Simulation summary

Calculations on Li2NaSb (space group Fm-3m) with r2SCAN yield a total spin moment of 0.00 μB per formula unit.
With r2SCAN, we obtain for IrMn7 (space group Fm-3m) (remark: doubtful: the cell isn't fully relaxed) a total spin moment of 11.93 μB per formula unit.
Calculations on SnRhAcO6 (space group P-31c) with r2SCAN yield a total spin moment of 2.00 μB per formula unit.
With r2SCAN, we obtain for CaBeC (space group P4/nmm) a total spin moment of 0.00 μB per formula unit.